First-principles data

Sr3La2Mn2O9 (I4mm) | r²SCAN+U (remark: the magnetic order is undecided) | total spin moment 8.0 μB per formula unit
rhombohedral K2Si (#166) | r²SCAN+rVV10 | magnetic moment per formula unit 0.00 μB
Rb3TiBr6 (P21/c) | r²SCAN+U+rVV10 | magnetic moment 1.0 μB/formula unit
Hf2Mn3Fe (R-3m) | DFT (r2SCAN) (remark: other calculations of this phase find no net moment) | total magnetic moment per formula unit 5.26 μB
monoclinic SrYO2 (#10) | DFT (r2SCAN) | net magnetic moment 0.33 μB per formula unit
orthorhombic TaPd4PtAu2Bi (#38) | DFT-PBEsol | magnetic moment per formula unit 0.00 μB
tetragonal LiHg2GaS4 (#121) | DFT (r2SCAN) | total magnetic moment per formula unit 0.00 μB
Zr2VAl3 (R-3m) | TM (remark: other calculations of this phase find no net moment) | magnetic moment 0.69 μB per formula unit